Within r2SCAN, AuAg3Sr (space group #63) is found to have a reflectance at a wavelength of 450 nm of 59 %, a reflectance at a wavelength of 550 nm of 70 %, a reflectance at a wavelength of 633 nm of 67 % and a reflectance at a wavelength of 650 nm of 65 %.
Within r2SCAN, Zn2Pt2Ba (space group #139) is found to have a reflectance at a wavelength of 450 nm of 47 %, a reflectance at a wavelength of 550 nm of 46 %, a reflectance at a wavelength of 633 nm of 48 % and a reflectance at a wavelength of 650 nm of 49 %.
YCu2Ge2 (space group P4/nmm) was studied in r2SCAN, where its reflectance at a wavelength of 450 nm equals 53 %, its reflectance at a wavelength of 550 nm equals 52 %, its reflectance at a wavelength of 633 nm equals 52 % and its reflectance at a wavelength of 650 nm equals 52 %.
Within r2SCAN, SnIn8 (space group #139) is found to have a reflectance at a wavelength of 450 nm of 89 %, a reflectance at a wavelength of 550 nm of 87 %, a reflectance at a wavelength of 633 nm of 88 % and a reflectance at a wavelength of 650 nm of 89 %.